Calculated properties

- Cs2BaV2O7 (R-3m): r²SCAN shifted to the HSE06 gap zero-frequency electronic refractive index 1.72, high-frequency dielectric constant 2.97, refractive index at 589 nm 1.76, birefringence Δn at long wavelengths 0.062, double refraction for 589 nm light 0.064, Abbe number (νd) 28
- Y2ScN3 (P-3m1), Ho on Y's site, in the growth that favours it most: r²SCAN with HSE06 band edges defect formation energy of the 0 charge state for EF at the valence band edge 0.05 eV
- lead-tin yellow type I (Pb2SnO4) (P42/mbc): r2SCAN electron Fröhlich parameter αe 1.34, Eb (electron polaron) 65 meV, polaron-renormalized electron effective mass 0.43 m_e, effective longitudinal optical phonon frequency 47 meV
- Ta2MoFe6 (I41/amd), double counting: fixed, bands: pbesol, kelvin: 600: PBEsol+DMFT at 600 K with a fixed double counting share of the density of states projected onto magnetic ions at the poorer gap edge in dynamical mean-field theory (0 if there is no gap or a wide band sets it) 0.00 %
- CaCuTeF (P4/nmm): r²SCAN shifted to the HSE06 gap ordinary refractive index at 589 nm 2.85, refractive index along the c axis at 589 nm 2.70
- Mg2In2Se5 (Pm), scheme: MBD-FI, parts: layers: HSE06+MBD-FI (on r²SCAN+rVV10's structures) exfoliation energy E_exf from HSE06 with the MBD-FI dispersion correction 21.2 meV Å⁻²
- FeCoB2 (Pmn21): r2SCAN stiffness matrix element C11 478 GPa, stiffness matrix element C12 219 GPa, stiffness matrix element C13 146 GPa, stiffness matrix element C22 360 GPa, stiffness matrix element C23 178 GPa, stiffness matrix element C33 453 GPa
- film of Sr3Sn2O7(100) on InGaP2(001) [zincblende (100)]: r²SCAN+rVV10 shortest nearest-neighbor distance across the interface 1.91 Å
- C7H5ClN2O3 (P21/c): r²SCAN+rVV10 E_above_hull 408 meV per atom, E_coh 4.94 eV per atom, density 1.76 g/cm³
- SrCuTeF (P4/nmm), (101) slab, Sr-terminated, with CuF beneath: r2SCAN computed surface electronic gap 1.20 eV
- CaRu2GeAs (I4mm), +1% biaxial strain in the (100) plane, other dimensions held: r2SCAN lowest zone-center optical phonon frequency (negative if imaginary) 139.1 cm⁻¹
- NdCr2B6 (Immm): r2SCAN E_form -0.52 eV per atom
- LaSc2Pd4Al (R-3m): r2SCAN DOS at the Fermi level 0.61 per eV per atom
- Ba2HFBr2 (P-4m2): PBEsol (remark: without LO-TO splitting) highest Γ-point phonon frequency 804 cm⁻¹
- Ag2ScTe3 (C2/m): r²SCAN+rVV10 product of resistivity and electron mean free path along the least favourable axis 67.1 ×10⁻¹⁶ Ω m²
- AuSe3 (Pnma): r²SCAN+rVV10 lightness in the CIE L*a*b* color space 65, CIE a* 4, CIELAB b* (+ yellow, − blue) -2, chroma C* 4